Calculated properties

tetragonal PtCo₂Nb₂ in P4/mbm, No. 127; r²SCAN; average imaginary part of the interband relative permittivity (800–2500 nm) 40
triclinic Hf₂ON₂ in P1, No. 1; r²SCAN; volume per atom 11.8 Å3/atom
trigonal IrGaYO₆ in P3̄1c, No. 163, temperature: 300 K; r²SCAN; phonon frequency below which 50% of the heat is carried 65 cm-1; phonon frequency below which 90% of the heat is carried 130 cm-1
glassy Hf₀.₁₆₆₇Si₀.₁₆₆₇O₀.₆₆₆₇, Ti atom occupying a Si site, mean of the sampled sites, EF = Ev, relative to elemental Si and ω-Ti; r²SCAN (remark: the same calculation in HSE06 failed its lab check; a learned potential made the glass); defect formation energy (q = +1) -0.36 eV; defect formation energy (q = 0) -0.37 eV; defect formation energy (q = -1) 3.79 eV; defect formation energy (q = -2) 8.06 eV
orthorhombic lanthanum oxynitrate in Pcca, No. 54; r²SCAN+rVV10; square root of the per-axis mean-square displacement (MSD) of La at 298 K 0.080 Å; square root of the per-axis mean-square displacement (MSD) of N at 298 K 0.111 Å; square root of the per-axis mean-square displacement (MSD) of O at 298 K 0.135 Å
NaRu2P2 in I4/mmm; r²SCAN; ⟨V_Bader⟩(Na) 8.1 Å^3; ⟨V_Bader⟩(Ru) 17.5 Å^3; ⟨V_Bader⟩(P) 17.1 Å^3
monoclinic TeSeO in P2₁/m, No. 11; r²SCAN+SOC; intrinsic electron or hole concentration at 900 K 1.6e+16 cm⁻³
orthorhombic PtBa₂H₆ in Cmce, No. 64; r²SCAN shifted to the HSE06 gap; refractive index at 589 nm for light polarized along a 2.23; index of refraction along b at a wavelength of 589 nm 2.76; index of refraction for c-polarized light (589 nm) 2.76
monoclinic Pt₆NiLa₂Ge in C2/m, No. 12; r²SCAN; calculated Eg (with SOC) 0.00 eV
rhombohedral ZnK₃Rb₃F₈ in R3̄m, No. 166; r²SCAN shifted to the HSE06 gap; absorption threshold for vertical transitions at α = 1 μm⁻¹ 7.34 eV; calculated absorption threshold measured from the band-gap energy 0.85 eV; absorption threshold for vertical transitions at α = 10 μm⁻¹ 9.43 eV; direct absorption coefficient at 589 nm 0.00 per μm; maximum theoretical PV efficiency for a 0.5-micrometer-thick absorber (direct absorption only) 0.0 %
orthorhombic In₂Ag in Cmmm, No. 65; r²SCAN; mean Bader charge on silver atoms -0.30 e; mean Bader charge on indium atoms 0.15 e
glassy Zn₀.₅₇Sn₀.₄₃O₁.₄₃; r²SCAN (remark: a learned potential made the glass); zero-frequency dielectric constant 14.949
triclinic NiCoPd₂Sb₈ in P1̄, No. 2; LDA (remark: doubtful: it includes the strain energy of another functional's geometry); PdNiSb₄–PdCoSb₄ mixing energy (P21/c endmembers as reference) -0.950 meV atom⁻¹
rhombohedral VCaNa₂Cl₆ in R3, No. 146; r²SCAN+U shifted to the HSE06 gap; absorption threshold for vertical transitions at α = 1 μm⁻¹ 4.51 eV; calculated absorption threshold measured from the band-gap energy 0.10 eV; absorption threshold for vertical transitions at α = 10 μm⁻¹ 6.84 eV; direct absorption coefficient at 589 nm 0.00 per μm; maximum theoretical PV efficiency for a 0.5-micrometer-thick absorber (direct absorption only) 0.0 %
monoclinic AlNbO4 in C2/m; r²SCAN; compression modulus 179 GPa
tetragonal CeRa₂O₄ in I4/mmm, No. 139; r²SCAN; magnetic moment 0.00 Bohr magnetons per atom